Calculated properties

## Br6 Ge1 K2 Pb1 (R3, #146)
r²SCAN+rVV10 results
average Bader volume per K atom: 22.9 Å3
average Bader volume per Pb atom: 24.9 Å3
average Bader volume per Ge atom: 17.5 Å3
average Bader volume per Br atom: 41.6 Å3

## Er3 Ni1 Si3 (C2/m, #12)
DFT-r2SCAN results
average Bader volume per Er atom: 16.3 Å3
average Bader volume per Ni atom: 15.9 Å3
average Bader volume per Si atom: 22.6 Å3

## Cu1 Pa1 Rb1 S3 (Cmcm, #63)
r²SCAN+rVV10 results
average Bader volume per Rb atom: 26.9 Å3
average Bader volume per Cu atom: 13.6 Å3
average Bader volume per Pa atom: 19.8 Å3
average Bader volume per S atom: 29.8 Å3

## C3H10Br3HgN (P21/c)
r²SCAN+rVV10 results
average Bader volume per N atom: 8.6 Å3
average Bader volume per H atom: 6.1 Å3
average Bader volume per Hg atom: 24.3 Å3
average Bader volume per C atom: 9.6 Å3
average Bader volume per Br atom: 38.0 Å3